When silver at an interstitial site (Ag_i) in amorphous lanthanum-oxygen (40 at.% La and 60 at.% O) (mean over sites) is calculated with HSE (remark: this method missed its lab check; a learned potential made the glass; only 2 of 5 sites gave a value), the vertical charge transition level above the VBM, charge +1 to +2 is -0.09 eV, the +1 → +2 charge transition level below the conduction band bottom, atoms fixed in the relaxed structure of charge state +1 is 4.83 eV, the vertical charge transition level above the VBM, charge +1 to 0 is 4.43 eV and the +1 → 0 charge transition level below the conduction band bottom, atoms fixed in the relaxed structure of charge state +1 is 0.28 eV. When Al on In's site in amorphous In2O3 (mean over sites) is calculated with HSE (remark: this method missed its lab check; a learned potential made the glass; only 1 of 6 sites gave a value), the vertical charge transition level above the VBM, charge 0 to +1 is -0.15 eV and the 0 → +1 charge transition level below the conduction band bottom, atoms fixed in the relaxed structure of charge state 0 is 2.36 eV. We ran HSE on a substitutional iron impurity at the silicon site (Fe_Si) in amorphous silicon-nitrogen-oxygen (40 at.% Si, 40 at.% N and 20 at.% O) (mean over sites) (remark: this method missed its lab check in oxides; a learned potential made the glass; only 2 of 6 sites gave a value) and found that its vertical charge transition level above the VBM, charge +1 to 0 is 0.80 eV and its +1 → 0 charge transition level below the conduction band bottom, atoms fixed in the relaxed structure of charge state +1 is 4.09 eV. When a substitutional iron impurity at the silicon site (Fe_Si) in a-Si3N4 (mean over sites) is calculated with HSE (remark: this method missed its lab check in oxides; a learned potential made the glass; only 2 of 6 sites gave a value), the vertical charge transition level above the VBM, charge +1 to 0 is 1.53 eV, the +1 → 0 charge transition level below the conduction band bottom, atoms fixed in the relaxed structure of charge state +1 is 2.76 eV, the vertical charge transition level above the VBM, charge -3 to -2 is 2.94 eV and the -3 → -2 charge transition level below the conduction band bottom, atoms fixed in the relaxed structure of charge state -3 is 1.21 eV. We ran HSE on hydrogen at an interstitial site (H_i) in amorphous aluminum-magnesium-oxygen (28.6 at.% Al, 14.3 at.% Mg and 57.1 at.% O) (mean over sites) (remark: this method missed its lab check; a learned potential made the glass; only 2 of 6 sites gave a value) and found that its vertical charge transition level above the VBM, charge -1 to 0 is 0.53 eV and its -1 → 0 charge transition level below the conduction band bottom, atoms fixed in the relaxed structure of charge state -1 is 4.81 eV. We ran HSE on a substitutional zinc impurity at the aluminum site (Zn_Al) in amorphous lanthanum-aluminum-oxygen (20 at.% La, 20 at.% Al and 60 at.% O) (mean over sites) (remark: this method missed its lab check; a learned potential made the glass) and found that its vertical charge transition level above the VBM, charge 0 to -1 is 2.59 eV and its 0 → -1 charge transition level below the conduction band bottom, atoms fixed in the relaxed structure of charge state 0 is 2.70 eV. We ran HSE on a substitutional aluminum impurity at the silicon site (Al_Si) in hydrogenated amorphous silicon, with 10% H (mean over sites) (remark: this method missed its lab check in oxides; a learned potential made the glass; only 2 of 6 sites gave a value) and found that its vertical charge transition level above the VBM, charge 0 to -1 is 0.83 eV and its 0 → -1 charge transition level below the conduction band bottom, atoms fixed in the relaxed structure of charge state 0 is 0.82 eV. We ran HSE on gold at an interstitial site (Au_i) in amorphous tantalum-oxygen (28.6 at.% Ta and 71.4 at.% O) (mean over sites) (remark: this method missed its lab check; a learned potential made the glass; often inside a band) and found that its vertical charge transition level above the VBM, charge +2 to +3 is 0.09 eV and its +2 → +3 charge transition level below the conduction band bottom, atoms fixed in the relaxed structure of charge state +2 is 4.79 eV. When copper at an interstitial site (Cu_i) in amorphous strontium-titanium-oxygen (20 at.% Sr, 20 at.% Ti and 60 at.% O) (mean over sites) is calculated with HSE (remark: this method missed its lab check; a learned potential made the glass; only 1 of 6 sites gave a value), the vertical charge transition level above the VBM, charge 0 to -1 is 4.81 eV and the 0 → -1 charge transition level below the conduction band bottom, atoms fixed in the relaxed structure of charge state 0 is -0.02 eV. We ran HSE on platinum at an interstitial site (Pt_i) in amorphous silicon-oxygen (33.3 at.% Si and 66.7 at.% O) (mean over sites) (remark: this method missed its lab check; a learned potential made the glass; HSE06 spreads holes too much in silica) and found that its vertical charge transition level above the VBM, charge +2 to +1 is 2.86 eV, its +2 → +1 charge transition level below the conduction band bottom, atoms fixed in the relaxed structure of charge state +2 is 4.63 eV, its vertical charge transition level above the VBM, charge +1 to 0 is 5.17 eV, its +1 → 0 charge transition level below the conduction band bottom, atoms fixed in the relaxed structure of charge state +1 is 2.32 eV, its vertical charge transition level above the VBM, charge 0 to +1 is 1.11 eV and its 0 → +1 charge transition level below the conduction band bottom, atoms fixed in the relaxed structure of charge state 0 is 6.38 eV.